First-principles data

Q: What does PBE+D3(BJ) give for Hf3TiTe8 in P2/m?
A: The volume of the unit cell is 330.9 Å³ and the number of formula units Z is 1.

Task: estimate the PET-OMat-S (machine-learned potential) result for Ti3Hf2W3Si8 in Pmm2.
Answer: volume of the unit cell (16 atoms) 251.2 Å³

Q: What does DFT-PBEsol give for Na2LiMg3Sb3 in P-6?
A: The volume of the unit cell is 923.0 Å³ and the number of atoms in the cell is 36.

Q: What does DFT-r2SCAN give for Ba2OPo in P4/nmm?
A: The volume of the unit cell is 267.3 Å³, the number of atoms in the cell is 8 and the volume per atom is 33.42 Å³.

Q: What does r2SCAN+D3(BJ)-ATM give for Cu2SnSSe2 in Cmc21?
A: The volume of the unit cell (Z = 4) is 524.7 Å³ and the volume per atom is 21.86 Å³.

Task: estimate the DFT-r2SCAN result for Be3Hg2ZnS6 in P3m1.
Answer: volume of the unit cell (Z = 1) 224.5 Å³

Q: What does DFT-r2SCAN give for CsScReIr4As2 in P4/mmm?
A: The volume of the unit cell (Z = 1) is 182.2 Å³.

Q: What does r2SCAN+U+rVV10 give for NaMn3Br8 in C2/m?
A: The volume of the unit cell is 647.5 Å³, the number of formula units Z is 2 and the volume per atom is 26.98 Å³.

Task: estimate the r2SCAN+rVV10 result for C8H5FeNO2S in P21/m.
Answer: volume of the unit cell 423.7 Å³, number of formula units Z 2 and volume per atom 11.77 Å³

Task: estimate the DFT-PBEsol result for Pb2CdS3 in Immm.
Answer: volume of the unit cell (Z = 2) 284.2 Å³

Task: estimate the DFT-r2SCAN result for Gd25Rh53 in P-6m2.
Answer: volume of the unit cell (78 atoms) 1378 Å³

Task: estimate the DFT (LDA) result for alpha-GaN.
Answer: volume of the unit cell 44.66 Å³ and number of formula units Z 2

Task: estimate the DFT-PBEsol result for LiPF6 in R-3.
Answer: volume of the unit cell (hexagonal axes) 265.1 Å³, number of formula units Z 3 and volume per atom 11.05 Å³

Task: estimate the HSE06+D3 result for chalcopyrite AgInS2.
Answer: volume of the unit cell 379.7 Å³ and number of atoms in the cell 16

Q: What does DFT-r2SCAN give for MgInGaF6 in Pnma?
A: The volume of the unit cell (36 atoms) is 537.1 Å³.

Q: What does r2SCAN+U+rVV10 give for LiTiCl3 in F222?
A: The volume of the unit cell (Z = 16) is 1700 Å³.

Task: estimate the DFT-PBEsol result for La2ZnO2 in I4/mmm.
Answer: volume of the unit cell (10 atoms) 212.2 Å³

Task: estimate the DFT-PBEsol result for Mn2Ni4InGa in R-3m.
Answer: volume of the unit cell (hexagonal axes) 298.7 Å³, number of formula units Z 3 and volume per atom 12.45 Å³

Q: What does PET-OMat-S (machine-learned potential) give for Ge3Sn in R3m?
A: The volume of the unit cell (hexagonal axes, 12 atoms) is 325.0 Å³ and the volume per atom is 27.08 Å³.

Q: What does DFT-r2SCAN give for AlB2-type MgB2 in P6/mmm?
A: The volume of the unit cell (Z = 1) is 28.53 Å³.

Q: What does r2SCAN+rVV10 give for AuSn2Se4 in R-3m?
A: The volume of the unit cell (hexagonal axes) is 505.3 Å³ and the number of formula units Z is 3.

Task: estimate the DFT-r2SCAN result for CaAsH in P21/m.
Answer: volume of the unit cell 114.4 Å³ and number of atoms in the cell 6

Task: estimate the HSEsol result for CsPbAsO4 in Pnma.
Answer: volume of the unit cell (Z = 4) 492.0 Å³

Task: estimate the MACE-MPA-0 (machine-learned potential) result for ScGaO3 in R3c.
Answer: volume of the unit cell (hexagonal axes, 30 atoms) 328.6 Å³

Task: estimate the DFT-r2SCAN result for Al2Zr5N7 in P3m1.
Answer: volume of the unit cell (14 atoms) 164.8 Å³ and volume per atom 11.77 Å³

Task: estimate the rev-vdW-DF2 result for CdCl2 in R-3m.
Answer: volume of the unit cell (hexagonal axes) 225.4 Å³, number of formula units Z 3 and volume per atom 25.05 Å³

Task: estimate the rev-vdW-DF2 result for SnZnO2 in Cm.
Answer: volume of the unit cell 234.2 Å³ and number of atoms in the cell 16

Task: estimate the r2SCAN+rVV10 result for cubic La2O3.
Answer: volume of the unit cell 1460 Å³, number of atoms in the cell 80 and volume per atom 18.25 Å³

Task: estimate the DFT-r2SCAN result for NiRhPd4 in C2/m.
Answer: volume of the unit cell 171.0 Å³ and number of atoms in the cell 12

Q: What does DFT-PBE give for InGa3Al4P6As2 in Cm?
A: The volume of the unit cell is 709.5 Å³ and the number of formula units Z is 2.

Q: What does r2SCAN+rVV10 give for La7BiO12 in Pa-3?
A: The volume of the unit cell is 1447 Å³, the number of formula units Z is 4 and the volume per atom is 18.09 Å³.

Q: What does OFR2 give for Ba2CuAl7 in P-4m2?
A: The volume of the unit cell (10 atoms) is 224.6 Å³.